formula & space group & functional & real relative permittivity (n² − k²) at 633 nm & Im(ε) at 633 nm \\
\hline
KAu & Pm-3m & r2SCAN meta-GGA & 12 & 1.1 \\
tetragonal Ca$_2$Pd$_4$AuAs$_3$ & P$\bar{4}$m2 & r2SCAN meta-GGA & -5.9 & 12 \\
tetragonal NiCu$_4$Au$_3$ & I4/mmm & r2SCAN meta-GGA & -13 & 15 \\
tetragonal Sr$_2$FeZrO$_6$ & P4/mmm & r2SCAN+U & 4.3 & 1.8 \\
cubic MnRuRhZn & F$\bar{4}$3m & r2SCAN meta-GGA & -3.7 & 26 \\
Ta5Mo4Pt & P4/mmm & r2SCAN meta-GGA & -3.1 & 26 \\
monoclinic Zr$_2$Cu$_7$ & C2/m & r2SCAN meta-GGA & -7.0 & 17 \\
tetragonal CrFeNi$_2$ & I$\bar{4}$m2 & r2SCAN meta-GGA & -2.6 & 37 \\
monoclinic Y$_2$Pd$_3$Ag$_2$ & C2/m & r2SCAN meta-GGA & 0.44 & 13 \\
rhombohedral BaCu$_2$Zn & R3m & r2SCAN meta-GGA & -10 & 12 \\
monoclinic Mg$_7$Zn$_2$Ga$_2$ & C2/m & r2SCAN meta-GGA & -31 & 22 \\
monoclinic ordered La$_3$PTe$_{1.5}$Se$_{0.5}$ & C2/m & r2SCAN+rVV10 & 3.6 & 1.7 \\
monoclinic CaZn$_3$Ge$_2$ & C2/m & r2SCAN meta-GGA & 11 & 29 \\
orthorhombic Au$_{10}$Al$_2$Bi & Fmmm & r2SCAN meta-GGA & -16 & 17 \\
trigonal AgCu$_2$Se$_2$ & P$\bar{3}$m1 & r2SCAN+rVV10 & 4.8 & 0.30 \\
Sr2RhSi & R3m & r2SCAN+rVV10 & -6.9 & 7.4 \\